compound	symmetry	system	theory	remark	net spin moment [μ_B/atom]
LiLuTe2	R-3m	-	r2SCAN+rVV10	-	0.00
SrRuGeF	P4/nmm	-	r²SCAN	-	0.00
Li3GeS3	R-3	-	r2SCAN+rVV10	-	0.00
strontium magnesium hydride SrMg2H6	P4/mmm	-	r²SCAN	-	0.00
lutetium carbide LuC	Fm-3m	-	r²SCAN	-	0.00
InTeI	Pnnm	-	HSE06+D3	-	0.00
Cs-Rb-Au compound Cs3RbAu4	P-3m1	-	HSEsol	-	0.00
Sr2Be2SbAs3	Cm	-	r²SCAN	-	0.00
MnPb3Se2Te2	Pm	-	PBEsol	not the ground state	0.62
Rb-Au compound RbAu	P-1	-	r²SCAN	-	0.00
Tb-Rh-Sn compound Tb2Rh3Sn5	Ibam	-	PBEsol	4f moments left out	0.00
YSiCl	Cmcm	-	r2SCAN+rVV10	-	0.00
La2AuN2F	P2/m	-	r²SCAN	-	0.00
Ni31Ge6Si6	P3	-	r²SCAN	-	0.00
strontium platinum phosphide SrPt3P	I4mm	-	r²SCAN	-	0.00
RbLi5Sb2	R-3m	-	r²SCAN	-	0.00
aluminum titanium nitride AlTi4N5	P4/nmm	-	r²SCAN	-	0.00
Mn2CrBrCl5	Pmn21	-	r2SCAN+U	-	0.00
CsCrBr3	C2/c	-	r2SCAN+U+rVV10	-	0.00
Mn-Co-Pd-Ni compound MnCoPdNi	Pmm2	(110) surface, 6.4 Å thin film	PBEsol	-	1.63
magnesium zirconium nitride MgZrN2	I4_1/amd	-	PBEsol	-	0.00
antifluorite K2PtBr6	-	-	rev-vdW-DF2	-	0.00
lithium copper oxide LiCuO2	R-3m	-	PBEsol	-	0.00
Cs2Ca2BrCl5	Amm2	-	r2SCAN+rVV10	-	0.00
CsCo2Se2	I4/mmm	-	r2SCAN+rVV10	the magnetic order is undecided	0.00
NiReSbO6	P4_2nm	-	r²SCAN	-	0.00
PbZrCl2	P-3m1	-	r2SCAN+rVV10	-	0.00
Sr2SiO4	Fd-3m	-	r²SCAN	-	0.00
YRu4P12	Im-3	-	r²SCAN	-	0.00
beryllium palladium fluoride BePdF4	I-4	-	r²SCAN	-	0.00
Sc-Ni-Al compound ScNi2Al3	P6/mmm	-	r²SCAN	-	0.00
calcium chromium niobium oxide Ca2CrNbO6	P2_1/c	-	r2SCAN+U	-	0.00